At the HSE level, Mg2Pt5Sn (space group Pbam) shows a theoretical electronic band gap of 0.00 eV.
At the HSE level, CsTbS2 (space group P63/mmc) (remark: 4f levels left out) shows a theoretical electronic band gap of 3.06 eV.
At the B3LYP level, NbS2Cl2 (space group C2/m) (using the r2SCAN-rVV10 relaxed structure) (remark: it relaxed far from the starting structure) shows a theoretical electronic band gap of 2.82 eV. Measurements on NbS2Cl2 (C2/m) find a band gap of 1.89 eV (single crystal, 298 K, indirect, optical absorption).
According to ωB97X, calcite-type magnesium carbonate (-1.5% [1-100] uniaxial strain) has a theoretical electronic band gap of 12.62 eV.
According to HSE, Gd2W3O12 (space group C2/c) has a theoretical electronic band gap of 5.23 eV.
At the r²SCAN+U level, MnCrTi3(PO4)6 (space group P1) shows a theoretical electronic band gap of 0.52 eV.
According to r²SCAN, Li2YMn2Zr2N6H (space group Cm) has a theoretical electronic band gap of 1.41 eV.
At the GGA-PBEsol level, In2SiGeO6 (space group P31m) shows a theoretical electronic band gap of 1.65 eV.
At the r²SCANh level, Hf4TiSSe9 (space group P3m1) shows a theoretical electronic band gap of 0.81 eV.
According to HSE, PbPaCl6 (space group C2/m) has a theoretical electronic band gap of 3.08 eV.
At the DD-r²SCANH level, Cd2SiSeS3 (space group P1) shows a theoretical electronic band gap of 3.33 eV.
At the r²SCAN level, W2Cr3Ge (space group R-3m) shows a theoretical electronic band gap of 0.00 eV.
According to r²SCAN, LaYNi2Ga2 (space group P-3m1) has a theoretical electronic band gap of 0.00 eV.
At the r²SCAN level, ZrRh4Zn2Ga (space group P4/mmm) shows a theoretical electronic band gap of 0.00 eV.
According to r²SCAN, AgZnF5 (space group P-1) has a theoretical electronic band gap of 0.78 eV.
At the HSE level, Cr7Te8 (space group C2/m) shows a theoretical electronic band gap of 0.00 eV.
At the rMS-RPBEl level, BaRuAs (space group P4/nmm) shows a theoretical electronic band gap of 0.00 eV.
At the HSE level, BiSbTe2 (space group P3m1) shows a theoretical electronic band gap of 0.00 eV.
According to HSE, Mg2Fe7O12 (space group C2/c) has a theoretical electronic band gap of 1.41 eV.
At the r²SCAN+U level, Na2Li2MnO4 (space group C2/m) shows a theoretical electronic band gap of 1.59 eV.
According to GGA-PBEsol, Li2C2N2SeS (space group Pm) has a theoretical electronic band gap of 4.02 eV.
According to HSE, Ba2Ca3Bi4 (space group P21/c) has a theoretical electronic band gap of 0.56 eV.
At the r²SCAN level, 1T-vanadium disulfide (space group P-3m1) (P = 6 GPa) shows a theoretical electronic band gap of 0.00 eV.
According to r²SCAN, ScMoGa (space group Imma) has a theoretical electronic band gap of 0.00 eV.
According to r²SCAN, NbPd2 (space group Immm) (at 4 GPa) has a theoretical electronic band gap of 0.00 eV.
At the HSE level, monoclinic hafnium oxide (space group P21/c) shows a theoretical electronic band gap of 5.72 eV. In experiments on HfO2 (P21/c), the band gap is 5.8 eV (monoclinic).
At the HSE level, PbZnTi2O6 (space group C2/c) shows a theoretical electronic band gap of 3.96 eV.
According to HSE, CaAlTiN3 (space group Cmcm) has a theoretical electronic band gap of 2.07 eV.
According to PBEsol+DMFT, Be8CoIrAl2 (space group P-4m2) (periodic 1/1 multilayer) has a theoretical electronic band gap of 0.63 eV.
At the HSE level, BiSeBr (bismuth selenobromide) (space group Pnma) shows a theoretical electronic band gap of 2.20 eV. In the lab, it shows an optical gap of 1.5 eV (light polarised E parallel to c).
At the r²SCAN level, Ba2ZrF8 (space group Pnma) shows a theoretical electronic band gap of 6.91 eV.
At the B3LYP level, chalcopyrite copper gallium diselenide shows a theoretical electronic band gap of 1.35 eV. In the lab, CuGaSe2 (I-42d) shows a band gap of 1.71 eV (chalcopyrite).